Calculated properties

Q: What does r²SCAN give for tangeite CaCuVO4(OH)?
A: The B_0 is 87 GPa.